DFT results

| Crystal | Symmetry | Theory | Colour parameter L* | Colour parameter a* | b* | CIELAB chroma C* |
|---|---|---|---|---|---|---|
| intermetallic Mg6AgAu | P-6m2, #187 | r2SCAN meta-GGA | 90 | 5 | 4 | 6 |
| lanthanum yttrium bismuth telluride (LaYBiTe) | R3m, #160 | r2SCAN+rVV10 | 64 | -3 | -4 | 5 |
| gold selenide (Au2Se) | P4/nmm, #129 | r2SCAN+rVV10 | 66 | 1 | -5 | 5 |
| intermetallic NbCoRhIn | F-43m, #216 | r2SCAN meta-GGA | 80 | -1 | 2 | 2 |
| intermetallic SrAgAl | Pnma, #62 | r2SCAN meta-GGA | 83 | -3 | -2 | 4 |
| Mg2IrGa3 | R-3m | r2SCAN meta-GGA | 82 | -1 | 8 | 8 |
| ScZrTa2C4 | I4/mmm | r2SCAN meta-GGA | 69 | 0.00 | 0.00 | 0.00 |
| B2 RuSc | - | r2SCAN meta-GGA | 68 | -9 | -3 | 9 |
| intermetallic ScMgPd4Ga2 | R-3m, #166 | r2SCAN meta-GGA | 74 | -2 | 5 | 5 |
| LaAlSi | P-6m2 | r2SCAN meta-GGA | 72 | 8 | 4 | 9 |
| Sc8CSe4S3 | R-3m, #166 | r2SCAN meta-GGA | 57 | 12 | 3 | 12 |
| ScRh2Al | P4/mmm | r2SCAN meta-GGA | 75 | 1 | 0.00 | 1 |
| La5Cu4Zn | P4/mmm | r2SCAN meta-GGA | 79 | -2 | 0.00 | 2 |
| intermetallic SrRhZn11 | C2/m, #12 | r2SCAN meta-GGA | 84 | 1 | 1 | 2 |
| Cu2GeTe2S | Imm2, #44 | r2SCAN meta-GGA | 58 | 6 | -7 | 9 |
| platinum arsenide (Pt2As) | C2/m, #12 | r2SCAN meta-GGA | 79 | 3 | 2 | 3 |
| magnesium cobalt germanide (Mg2CoGe) | P63/mmc, #194 | r2SCAN meta-GGA | 74 | 8 | 2 | 8 |
| intermetallic ZrNiIn2 | Cmcm, #63 | r2SCAN meta-GGA | 75 | 2 | 3 | 3 |
| La3YMg4 | P4/mmm | r2SCAN meta-GGA | 80 | 6 | 0.00 | 6 |
| zirconium palladium oxide (Zr3PdO) | Cmcm, #63 | r2SCAN meta-GGA | 81 | -2 | 4 | 4 |
| Sr2TlN | Cmcm | r2SCAN+rVV10 | 66 | 8 | -4 | 8 |
| La6CTe5 | C2/m, #12 | r2SCAN+rVV10 | 53 | 3 | -9 | 10 |
| intermetallic Hf6Rh7Al16 | Fm-3m, #225 | r2SCAN meta-GGA | 75 | -5 | -5 | 7 |
| rhodium zinc silicide (Rh2ZnSi) | P4/mmm, #123 | r2SCAN meta-GGA | 75 | 2 | 2 | 2 |
| titanium monosulfide | I41md, #109 | r2SCAN meta-GGA | 73 | 2 | 5 | 6 |
| lanthanum nickel platinum phosphide (La2NiPtP2) | P-6m2, #187 | r2SCAN meta-GGA | 71 | -5 | 8 | 9 |
| titanium sulfide (Ti2S) | Pnnm, #58 | r2SCAN meta-GGA | 78 | 1 | 2 | 2 |
| LaAu3Al3 | Pmmn | r2SCAN meta-GGA | 77 | 4 | 2 | 4 |
| palladium sulfide (Pd3S2) | C2/c, #15 | r2SCAN meta-GGA | 76 | 1 | 9 | 9 |
| MgZn4Bi | F-43m | r2SCAN meta-GGA | 93 | 0.00 | -1 | 1 |
| intermetallic ScNi4Cd | F-43m, #216 | r2SCAN meta-GGA | 81 | 4 | 10 | 11 |
| Mg14NiSn | Amm2 | r2SCAN meta-GGA | 93 | 0.00 | -1 | 1 |